DFT results

We ran r²SCAN on SrGa3CmO7 in Cmm2 and found that its conventional cell volume (48 atoms) is 675.8 Å³.
We ran r2SCAN+U on monoclinic calcium titanium fluoride CaTiF5 in C2/c, monoclinic and found that its conventional cell volume is 418.6 Å³ and its number of formula units Z is 4.
When orthorhombic rubidium mercury scandium selenide RbHgScSe3 in Cmcm, orthorhombic is calculated with r²SCAN, the conventional cell volume (Z = 4) is 681.8 Å³.
We ran SCAN on hexagonal vanadium germanide VGe2 in P6222, hexagonal and found that its conventional cell volume (Z = 3) is 128.7 Å³.
When trigonal CaIn2Si2O8 in P-3c1, trigonal is calculated with GGA-PBE, the conventional cell volume is 397.2 Å³, the number of formula units Z is 2 and the volume per atom is 15.28 Å³.
We ran r2SCAN+rVV10 on NbCrS5 in P21/m and found that its conventional cell volume is 262.3 Å³ and its number of atoms in the cell is 14.
When Ce4Y2O11 in P-4m2 is calculated with r²SCAN, the conventional cell volume is 238.7 Å³ and the number of formula units Z is 1.
When cubic HfWMn4 intermetallic in F-43m, cubic is calculated with r²SCAN, the conventional cell volume (Z = 4) is 351.6 Å³ and the volume per atom is 14.65 Å³.
We ran LDA on trigonal PbCd3S2Te2 in P3m1, trigonal and found that its conventional cell volume (Z = 1) is 243.4 Å³.
We ran SevenNet-l3i5 (machine-learned potential) on monoclinic calcium lanthanum gallium sulfide CaLaGaS4 in P21/m, monoclinic and found that its conventional cell volume is 334.2 Å³, its number of formula units Z is 2 and its volume per atom is 23.87 Å³.
When orthorhombic Ti2BO in Cmcm, orthorhombic is calculated with r²SCAN, the conventional cell volume (Z = 4) is 160.0 Å³.
When monoclinic RbH2IBr2 in Cm, monoclinic is calculated with r²SCAN, the conventional cell volume is 390.4 Å³ and the number of formula units Z is 2.
We ran GGA-PBEsol on rhombohedral LaPdNiZn intermetallic in R3m, rhombohedral and found that its conventional cell volume (hexagonal axes, Z = 3) is 224.3 Å³ and its volume per atom is 18.69 Å³.
When rhombohedral cesium gold fluoride Cs2AuF in R-3m, rhombohedral is calculated with r2SCAN-L, the conventional cell volume (hexagonal axes) is 428.6 Å³ and the number of formula units Z is 3.
When epsilon-TiO is calculated with LDA, the conventional cell volume (6 atoms) is 59.02 Å³ and the volume per atom is 9.836 Å³.
We ran GGA-PBEsol on tetragonal barium ruthenium tantalum oxide Ba2RuTaO6 in P4/mmm, tetragonal and found that its conventional cell volume is 132.3 Å³, its number of atoms in the cell is 10 and its volume per atom is 13.23 Å³.
We ran GGA-PBEsol on orthorhombic Co2PtNi intermetallic in Pmmm, orthorhombic and found that its conventional cell volume (Z = 1) is 47.21 Å³ and its volume per atom is 11.80 Å³.
We ran SCAN on cubic Ni in Im-3m, cubic and found that its conventional cell volume is 21.01 Å³ and its number of atoms in the cell is 2.
We ran SevenNet-l3i5 (machine-learned potential) on tetragonal Sn2HgSeTe2 in I4/mmm, tetragonal and found that its conventional cell volume (12 atoms) is 372.3 Å³.
When rhombohedral Y3VAu5 intermetallic in R-3, rhombohedral is calculated with GGA-PBE, the conventional cell volume (hexagonal axes, 54 atoms) is 1152 Å³.
When monoclinic Rb2InGe4As7 in Cm, monoclinic is calculated with r²SCAN, the conventional cell volume is 798.8 Å³ and the number of atoms in the cell is 28.
When HgZn2SeTe2 in P3m1 is calculated with PET-MAD-S 1.6 (machine-learned potential), the conventional cell volume is 172.2 Å³, the number of formula units Z is 1 and the volume per atom is 28.70 Å³.
When tetragonal Cu3Ag intermetallic in I4/mmm, tetragonal is calculated with r²SCAN, the conventional cell volume is 103.5 Å³ and the number of atoms in the cell is 8.
We ran r2SCAN+SOC on MgYAu2 in P63/mmc and found that its conventional cell volume (8 atoms) is 167.0 Å³.
We ran rVV10 on trigonal ScGe2BiSe5 in P3m1, trigonal and found that its conventional cell volume (9 atoms) is 237.3 Å³.
When monoclinic Cu3MgSi4O12 in P2/m, monoclinic is calculated with r2SCAN+U, the conventional cell volume is 232.4 Å³, the number of formula units Z is 1 and the volume per atom is 11.62 Å³.
When orthorhombic rubidium palladium platinum sulfide Rb2PdPtS3 in Fmmm, orthorhombic is calculated with r2SCAN+rVV10, the conventional cell volume is 1433 Å³, the number of atoms in the cell is 56 and the volume per atom is 25.59 Å³.
When TaP in Cmcm is calculated with r²SCAN, the conventional cell volume (8 atoms) is 123.1 Å³ and the volume per atom is 15.39 Å³.
We ran r2SCAN+rVV10+SOC on trigonal GaAl3As2Sb2 in P3m1, trigonal and found that its conventional cell volume is 206.7 Å³ and its number of formula units Z is 1.
We ran LDA on hexagonal NiCu2Sn3 intermetallic in P63/mmc, hexagonal and found that its conventional cell volume is 205.2 Å³ and its number of formula units Z is 2.
We ran PET-OMat-S (machine-learned potential) on monoclinic TaMo2W3Al2 intermetallic in C2, monoclinic and found that its conventional cell volume is 253.7 Å³ and its number of formula units Z is 2.
We ran GGA-PBEsol on monoclinic Ni2MnCu intermetallic in C2/c, monoclinic (remark: not the ground state) and found that its conventional cell volume (Z = 4) is 178.7 Å³ and its volume per atom is 11.17 Å³.